Computed values

r2SCAN+rVV10 gives NaBeN (space group P-6m2, no. 187) a unit cell volume of 29.70 Å³, a number of formula units Z of 1 and a volume per atom of 9.900 Å³.